r²SCAN predicts that orthorhombic Cd5Au3Sr2 (Cmc2_1, No. 36) has a unit cell volume of 968.0 Å³, a number of atoms in the cell of 40 and a volume per atom of 24.20 Å³.

PBEsol predicts that tetragonal ordered In0.4Al0.6P (I-4m2, No. 119) has a unit cell volume of 446.1 Å³ and a number of atoms in the cell of 20.

PBE+U predicts that Rb2LiVO4 (Cmc21) has a volume of the conventional unit cell of 571.5 Å³ and a number of atoms in the cell of 32.

HSE06 predicts that GaB2NSb2 (P3m1) has a conventional cell volume (6 atoms) of 96.19 Å³.

PBE+D3(BJ) predicts that monoclinic WTeS (C2/m, No. 12) has a cell volume V (Z = 8) of 505.3 Å³ and a volume per atom of 21.05 Å³.

PET-MAD-S 1.6 (machine-learned potential) predicts that hexagonal close-packed rhenium has a unit cell volume (2 atoms) of 29.45 Å³.

MS0 predicts that orthorhombic AgYTe2 (Pmm2, No. 25) has a conventional cell volume of 115.2 Å³ and a number of formula units Z of 1.

PBE predicts that tetragonal Hf2GeSiO8 (I-4m2, No. 119) has a cell volume V of 275.8 Å³ and a number of atoms in the cell of 24.

PBE predicts that BiVO2Se2 (Cmmm) has a unit cell volume (12 atoms) of 227.7 Å³ and a volume per atom of 18.98 Å³.

r²SCAN gives La3Ga3Sb2O12 (Ia-3d) a volume of the unit cell of 2290 Å³ and a number of atoms in the cell of 160.

r²SCAN predicts that Ruddlesden–Popper TiNdNaO4 (P4/nmm, No. 129) has a unit cell volume (Z = 2) of 180.5 Å³.

r²SCAN gives monoclinic BaSi2O5 (barium disilicate) (C2/c, No. 15) a unit cell volume (Z = 12) of 1465 Å³ and a volume per atom of 15.26 Å³.

HSE06 predicts that tetragonal AlAgTa (I4mm, No. 107) has a unit-cell volume (Z = 2) of 99.98 Å³.

PET-OMat-S (machine-learned potential) gives cubic Si3Sb4 (I-43d, No. 220) a volume of the conventional unit cell (28 atoms) of 773.4 Å³.

LDA predicts that AgLiMnS2 (I-4m2) (remark: not the ground state) has a cell volume (10 atoms) of 158.0 Å³.

r2SCAN+rVV10 gives rhombohedral Mg3Ca3Te2O12 (R3, No. 146) a volume of the unit cell (hexagonal axes) of 749.4 Å³ and a number of formula units Z of 3.